Task: estimate the r2SCAN+D3(BJ) result for trigonal HfSn2S6 [P-31m].
Answer: unit cell volume (Z = 1) 207.3 Å³

Task: estimate the r2SCAN+rVV10 result for rhombohedral Cs3Sc3NpS8 [R-3m].
Answer: unit cell volume (hexagonal axes, 45 atoms) 1239 Å³